Crystal; Symmetry; Theory; Result
La3NiGa10 intermetallic; Pmmm; r2SCAN; "volume of the unit cell (14 atoms) 285.2 Å³; volume per atom 20.37 Å³"
MgPbO2 (magnesium lead oxide); P4mm; rev-vdW-DF2; "volume of the unit cell (Z = 1) 70.00 Å³; volume per atom 17.50 Å³"
La2ZnO4; Pnma; r2SCAN+D4; "volume of the unit cell 478.0 Å³; number of formula units Z 4"
TcGe (technetium germanide); Pnma; r2SCAN; "volume of the unit cell (8 atoms) 121.2 Å³; volume per atom 15.15 Å³"
tetragonal Na3S4Sb; -; r2SCAN; volume of the unit cell (Z = 2) 373.1 Å³
Cd3Te2S; P3m1; r2SCAN+rVV10; volume of the unit cell (Z = 1) 187.4 Å³
Co4GeMn4Si3; Pm; r2SCAN; "volume of the unit cell 147.2 Å³; number of formula units Z 1"
PbBeS2 (lead beryllium sulfide); I4/mcm; r2SCAN; volume of the unit cell (16 atoms) 309.2 Å³